DFT results

r²SCAN gives HoHO (space group No. 216) (remark: signs depend on the cell's orientation) a SHG tensor component d14 of 4.31 pm/V. r²SCAN predicts that Zr₂TiPt₄Sb₄ (space group No. 121) (remark: signs depend on the cell's orientation) has a SHG tensor component d14 of -114 pm/V. r²SCAN predicts that argyrodite Li₆O(PO₄)Cl (remark: signs depend on the cell's orientation) has a SHG tensor component d14 of -0.32 pm/V. r²SCAN predicts that ZnInGaTe₂Se₂ (space group No. 5) (remark: signs depend on the cell's orientation) has a SHG tensor component d16 of -72.7 pm/V, a SHG tensor component d23 of 47.0 pm/V, a SHG tensor component d22 of -8.24 pm/V and a SHG tensor component d14 of -2.74 pm/V. r²SCAN gives BiZn2ScO6 (space group R3) (remark: signs depend on the cell's orientation) a SHG tensor component d31 of -8.67 pm/V, a SHG tensor component d22 of -3.50 pm/V, a SHG tensor component d33 of 2.13 pm/V and a SHG tensor component d11 of 2.07 pm/V. r²SCAN gives La₂O₂(SeO₃) (space group No. 7) (remark: signs depend on the cell's orientation) a SHG tensor component d11 of 0.73 pm/V, a SHG tensor component d33 of -0.72 pm/V, a SHG tensor component d32 of -0.51 pm/V, a SHG tensor component d31 of -0.37 pm/V, a SHG tensor component d13 of -0.12 pm/V and a SHG tensor component d12 of -0.03 pm/V. r²SCAN gives Ca₂TaWN₅ (space group No. 36) (remark: signs depend on the cell's orientation) a SHG tensor component d31 of -18.6 pm/V, a SHG tensor component d33 of 9.16 pm/V and a SHG tensor component d32 of -1.37 pm/V. r²SCAN predicts that MgHgZn₂S₄ (space group No. 121) (remark: signs depend on the cell's orientation) has a SHG tensor component d14 of 16.0 pm/V. r²SCAN gives CaB₂C₆ (space group No. 42) (remark: signs depend on the cell's orientation) a SHG tensor component d33 of -551 pm/V, a SHG tensor component d31 of 504 pm/V and a SHG tensor component d32 of -4.13 pm/V. r²SCAN gives SnH₅C₂PO₃ (space group No. 9) (remark: signs depend on the cell's orientation) a SHG tensor component d31 of -1.20 pm/V, a SHG tensor component d12 of 0.74 pm/V, a SHG tensor component d13 of -0.59 pm/V, a SHG tensor component d11 of 0.32 pm/V, a SHG tensor component d32 of -0.16 pm/V and a SHG tensor component d33 of 0.06 pm/V. r²SCAN predicts that BaGe₆N₈ (space group No. 44) (remark: signs depend on the cell's orientation) has a SHG tensor component d33 of -8.92 pm/V, a SHG tensor component d32 of 3.54 pm/V and a SHG tensor component d31 of 1.48 pm/V. r²SCAN gives SrS3 (space group P-421m) (remark: signs depend on the cell's orientation) a SHG tensor component d14 of -2.48 pm/V.